Simulation summary

Y₃AlO₆ (yttrium aluminum oxide) [Cmc2₁, No. 36], hole self-trapping
functional: r2SCAN
polaron stabilization energy: 0.62 eV
energy level above the valence band maximum: 1.96 eV
structural distortion energy ΔE_dist: 1.34 eV
hopping barrier: 0.03 eV